DFT results

| formula | space group | method | remark | result |
|---|---|---|---|---|
| NbWAlCu | Pmm2 | r2SCAN+SOC | - | unit cell volume (Z = 1) 60.85 Å³ |
| Al6InP6As | R3m | DFT-r2SCAN | - | unit cell volume (hexagonal axes, Z = 3) 905.9 Å³; volume per atom 21.57 Å³ |
| MoW2S3Se3 | Cm | r2SCAN+D3(BJ) | - | unit cell volume (Z = 2) 346.3 Å³ |
| SiGe3O8 | Immm | PBEsol+D3 | - | unit cell volume 218.2 Å³; number of formula units Z 2 |
| IrCuAl2 | Cmme | optB88-vdW | - | unit cell volume (Z = 4) 221.1 Å³ |
| Al4S4BrClI2 | P1 | vdW-DF2 | - | unit cell volume (12 atoms) 367.3 Å³ |
| CoLa2SrBaTe2O12 | R3 | DFT-PBEsol | - | unit cell volume (hexagonal axes, Z = 3) 753.4 Å³ |
| Fe6NO | R-3 | DFT-r2SCAN | doubtful | unit cell volume (hexagonal axes) 262.1 Å³; number of atoms in the cell 24 |
| HgCaP | P-62m | PET-OMAD-S (machine-learned potential) | - | unit cell volume (Z = 3) 194.6 Å³; volume per atom 21.62 Å³ |
| TiAl2BaO6 | R32 | DFT-PBEsol | - | unit cell volume (hexagonal axes) 319.7 Å³; number of atoms in the cell 30 |
| cubic perovskite TiBaO3 | - | DFT-PBE | - | unit cell volume 65.61 Å³; number of formula units Z 1 |
| Co3Fe2Ge | P-3m1 | PET-OMat-S (machine-learned potential) | - | unit cell volume 70.07 Å³; number of atoms in the cell 6 |
| B2 CoGa | Pm-3m | DFT-r2SCAN | - | unit cell volume 23.00 Å³; number of atoms in the cell 2; volume per atom 11.50 Å³ |
| SbOCl | I4_1/a | r2SCAN+rVV10 | - | unit cell volume (96 atoms) 3000 Å³ |
| ZrS2 | Fm-3m | DFT-r2SCAN | - | unit cell volume 244.9 Å³; number of atoms in the cell 12 |
| MgCo2O4 | Fd-3m | DFT-r2SCAN | - | unit cell volume 528.6 Å³; number of formula units Z 8 |
| Cd3Au2KSb | P4/nmm | r2SCAN+rVV10 | - | unit cell volume (Z = 2) 332.8 Å³ |
| CuMg3Sc4 | P4/mmm | DFT-r2SCAN | - | unit cell volume (Z = 1) 175.0 Å³ |
| TaNbNi | Ima2 | DFT-r2SCAN | - | unit cell volume 186.2 Å³; number of atoms in the cell 12 |
| AlI2Cl | Cm | r2SCAN+rVV10 | - | unit cell volume 293.4 Å³; number of atoms in the cell 8; volume per atom 36.67 Å³ |
| Ir6Hf3MnMg2 | Immm | PET-OMat-S (machine-learned potential) | - | unit cell volume (Z = 2) 388.9 Å³ |
| Nb2FeC | P63/mmc | DFT-r2SCAN | - | unit cell volume 111.5 Å³; number of formula units Z 2 |
| MnO2 | Cmmm | r2SCAN+U | - | unit cell volume 1334 Å³; number of atoms in the cell 138 |
| Y3Sc2Al2N7 | I4/mmm | DFT-r2SCAN | - | unit cell volume 343.7 Å³; number of formula units Z 2; volume per atom 12.28 Å³ |